GaAu₂AgTe₄ [I4̄2m] | r²SCAN+rVV10 | Vzz(Ag): 1.66 ×10²¹ V/m² | Ag-site field-gradient asymmetry parameter: 0.00 | Vzz(Ga): -0.44 ×10²¹ V/m² | Ga-site field-gradient asymmetry parameter: 0.00 | size of the Ga NMR quadrupolar coupling CQ: 1.82 MHz | highest zero-field quadrupole resonance frequency of the Ga nuclei: 0.909 MHz
GaInHfSc [P4mm] | r2SCAN | average interband dielectric loss factor ε″ over the 800–2500 nm band: 27
Sn₂Ga₂In₇ [C2/m] | r2SCAN | interband ε2 at 0.5 eV: 211 | interband ε2 at 0.75 eV: 136 | interband ε2 at 1 eV: 81 | interband ε2 at 1.25 eV: 52 | interband ε2 at 1.5 eV: 35 | interband ε2 at 2 eV: 18
VNiTe₂ [P3̄m1] | r2SCAN | shear elastic modulus: 30 GPa | E-modulus: 77 GPa
Na2HfWO6 [R-3] | r²SCAN shifted to the HSE06 gap | ordinary refractive index at 589 nm: 2.19 | refractive index nc at 589 nm: 2.20
CePbOS₂ [P4/nmm] | HSE06 | calculated electronic band gap: 0.00 eV
Li2AsHS4 [Pmn21] | r2SCAN | electron density-of-states effective mass: 1.5 m_e | effective conduction band density of states (300 K): 4.5e+19 cm⁻³ | spacing of the two lowest CBs: 0.04 eV | effective mass of holes: 1.5 m_e | valence-band density-of-states effective mass: 1.5 m_e | valence-band effective DOS at room temperature: 4.8e+19 cm⁻³
C6H4FeN3O4S [P-1] | r²SCAN+rVV10 | elastic constant C24: 3.3 GPa | elastic constant C25: 0.4 GPa | elastic constant C26: 1.1 GPa | elastic constant C34: -1.2 GPa | elastic constant C35: 0.0 GPa | elastic constant C36: -0.1 GPa
Ba8Ga7 [P213] | r2SCAN | energy above the convex hull: 0.0 meV per atom | cohesive energy Ec: 2.88 eV atom⁻¹ | mass per unit volume: 4.78 g cm⁻³
PbAu₅ [R32] | HSE06 | min. optical phonon freq. at Γ (imag. as negative): 32.96 cm-1
Au2InGa3 [P-1] | r2SCAN | maximum ρλ over the transport axes: 23.0 ×10⁻¹⁶ Ω m²
YLaCa₂S₄ [P2/m] | r2SCAN | Vzz(La): -1.37 ×10²¹ V/m² | La-site field-gradient asymmetry parameter: 0.69 | size of the La NMR quadrupolar coupling CQ: 6.83 MHz | highest zero-field quadrupole resonance frequency of the La nuclei: 1.39 MHz | Vzz(Y): -0.84 ×10²¹ V/m² | Y-site field-gradient asymmetry parameter: 0.20
GaVO4 [R3c] | HSE06 | calculated lowest direct bandgap: 4.97 eV
InLiCs₂As₂ [Ibam] | r²SCAN+rVV10 | electron density-of-states effective mass: 0.68 m_e | effective conduction band density of states (300 K): 1.4e+19 cm⁻³ | spacing of the two lowest CBs: 0.17 eV | effective mass of holes: 0.82 m_e | valence-band density-of-states effective mass: 1.0 m_e | valence-band effective DOS at room temperature: 2.5e+19 cm⁻³
wurtzite aluminum nitride [P6₃mc], Ga-Ge pair (GaAl–GeAl) | r2SCAN | (+/-) level relative to the valence band maximum: 4.16 eV
Te2SeO7 [Pmn21] | r2SCAN | Kurtz–Perry effective second-harmonic generation coefficient dKP: 2.29 pm/V | max. d_SHG (all polarizations parallel): 3.80 pm/V | Miller coefficient: 0.084 pm/V
CoMn2O4 [I41/amd], at 600 K | r²SCAN+U | 50% thermal conductivity accumulation frequency at 100 nm grain size: 92 cm-1 | 90% thermal conductivity accumulation frequency at 100 nm grain size: 336 cm-1
Co₄Zr₃Mg [R3̄m] | r2SCAN | intraband plasma frequency: 3.74 eV | √⟨v_F²⟩: 4.69 ×10⁵ m/s | λ × ρ0: 17.1 ×10⁻¹⁶ Ω m² | lowest plasma frequency ωp: 3.72 eV | highest plasma frequency ωp in any direction: 3.75 eV | product of resistivity and electron mean free path along the most favourable axis: 16.9 ×10⁻¹⁶ Ω m²
Pb2SnO4 [P42/mbc] | r2SCAN | magnetic moment: 0.00 Bohr magnetons per atom
(112̄0)-oriented InCdTlBr₆ surface [P312], d_slab = 14.0 Å | PET-OMAD-S (machine-learned potential) | surface energy per unit area: 0.13 J/m²
CrAu4 [I4/m] | r2SCAN | occupation n_3d per Cr atom: 5.0 | chromium 3d band centre (filled states only, Fermi level at zero): -1.59 eV | occupation n_5d per Au atom: 9.7 | gold 5d band centre (filled states only, Fermi level at zero): -4.58 eV
Sn₃Si₂ [I4₁/amd] | HISS | min. optical phonon freq. at Γ (imag. as negative): 45.97 cm-1
BaSr₂P₂O₈ [R3m] | HSE06 | calculated lowest direct bandgap: 7.45 eV | calculated band gap with SOC: 7.30 eV
Sc₈AsP₅S₂ [Immm] | r2SCAN | calculated electronic band gap: 0.00 eV